Calculations on Mg2ZnMoN4 (space group I-42m) (at 300 K) with r²SCAN yield a cutoff frequency for 50% of the phonon heat transport in 100 nm grains of 100 cm-1 and a cutoff frequency for 90% of the phonon heat transport in 100 nm grains of 248 cm-1. Calculations on MgMn(SeO4)2 (space group I-4m2) (T = 300 K) with r²SCAN+U yield a 50% thermal conductivity accumulation frequency of 81 cm-1 and a 90% thermal conductivity accumulation frequency of 266 cm-1. With r²SCAN, we obtain for BaSrPdF6 (space group Aea2) (T = 300 K) a size of cubic forces relative to harmonic forces in per cent for classical thermal motion of 22, a four-phonon percentage of the total scattering rate of heat-carrying phonons of 30 and a coherence contribution to lattice thermal conductivity in percent of 26. Calculations on NdRhSi3 (space group I4mm) with r²SCAN yield a shortest Rh–Si bond length of 2.36 Å and a shortest Nd–Si bond length of 3.10 Å. Calculations on a Mo interstitial defect (Mo_{i}) in Si2(CN2)N2 (space group Aea2) (Δμ from equilibrium with the host's decomposition products) with r²SCAN with HSE06 band edges yield a formation energy at the VBM for charge state +4 of 1.22 eV, a formation energy at the VBM for charge state +2 of 1.09 eV, a formation energy at the VBM for charge state +1 of 2.36 eV, a formation energy at the VBM for charge state 0 of 4.49 eV and a formation energy at the VBM for charge state -1 of 8.21 eV. Calculations on Hf2TiGa (space group P4/mmm) with r²SCAN yield a computed band gap of 0.0 eV. With r²SCAN, we obtain for YNi2Al5 (space group Immm) a bulk modulus K of 110 GPa. Calculations on Sn-119 Moessbauer spectrometry of MnSn2TeO8 (space group Cmmm) with r²SCAN yield a chemical isomer shift of tin relative to SnO2 or CaSnO3 of 0.22 mm/s, a Mössbauer quadrupole splitting of tin of 0.56 mm/s, a principal EFG component Vzz at the Sn site of -6.73 ×10²¹ V/m² and a η of the EFG at Sn of 0.03. Calculations on Ta4AuSiC2 (space group P-6m2) with r²SCAN yield a CIELAB lightness L* of 77, a color coordinate a* of 0.00, a yellowness (b*) of 3 and a CIELAB chroma of 3. With PET-OMat-S (machine-learned potential), we obtain for Hf2MnRu (space group Fm-3m) (remark: without LO-TO splitting) a maximum zone-center phonon frequency (no LO-TO splitting) of 204 cm-1. With r²SCAN, we obtain for Bi13O20 (space group I23) a 6s orbital population per Bi atom (occupied states) of 1.7, a Bi 6s-band center vs. VBM (occupied states) of -8.85 eV, a 6p orbital population per Bi atom (occupied states) of 1.4, a Bi 6p-band center vs. VBM (occupied states) of -4.06 eV, a 2p orbital population per O atom (occupied states) of 5.0 and an O 2p-band center vs. VBM (occupied states) of -3.04 eV. Calculations on a N interstitial adjacent to a substitutional Sc impurity at the Ga site (N_{i}–Sc_{Ga}) in hexagonal gallium nitride with HSE (remark: shallow levels aren't counted) yield a highest stable charge state of 2 e and a lowest charge at which the defect is stable of -1 e. With r²SCAN+DMFT at 600 K with a fixed double counting, we obtain for Ca3Lu2CrFe4C10 (space group Amm2) (double counting: fixed, bands: r2scan, kelvin: 600) a magnetic-ion PDOS normalized to the total DOS at the poorer DMFT gap edge (0 when the gap is absent or determined by a wide band) of 0.00 %. Calculations on Zn3SnSb3 (space group R-3) with r²SCAN+rVV10 yield a resistivity–mean free path product along the worst axis of 49.8 ×10⁻¹⁶ Ω m². With r²SCAN, we obtain for TiCo2Ga5 (space group I4/mmm) a principal EFG component Vzz at the Ti site of 0.20 ×10²¹ V/m², a η of the EFG at Ti of 0.00, an absolute value of the nuclear quadrupole coupling constant of titanium of 1.17 MHz, a highest nuclear quadrupole resonance frequency of titanium of 0.251 MHz, a principal EFG component Vzz at the Co site of -0.60 ×10²¹ V/m² and a η of the EFG at Co of 0.00. Calculations on KNaPbF6 (space group P-31c) with r²SCAN yield a computed band gap of 4.6 eV.